r2SCAN run on BaIn (Pm-3m) finished: volume of the unit cell (2 atoms) = 77.60 Å³
r2SCAN run on Na3As-type trisodium antimonide finished: volume of the unit cell = 233.2 Å³, number of atoms in the cell = 8
r2SCAN run on GaZr3N3 (#57) finished: volume of the unit cell (28 atoms) = 390.0 Å³, volume per atom = 13.93 Å³
r²SCAN+rVV10 run on B8 magnesium telluride finished: volume of the unit cell (4 atoms) = 104.1 Å³, volume per atom = 26.02 Å³
PBEsol run on Ca3VN3 (Cmcm) finished: volume of the unit cell (28 atoms) = 433.8 Å³
PBE run on Fe2Co4InSi (#166) finished: volume of the unit cell (hexagonal axes) = 294.1 Å³, number of atoms in the cell = 24, volume per atom = 12.25 Å³
PBE run on HfMoO4F2 (#47) finished: volume of the unit cell = 126.6 Å³, number of formula units Z = 1
MACE-MPA-0 (machine-learned potential) run on Sr2MoWO6 (P-1) finished: volume of the unit cell = 135.8 Å³, number of formula units Z = 1, volume per atom = 13.58 Å³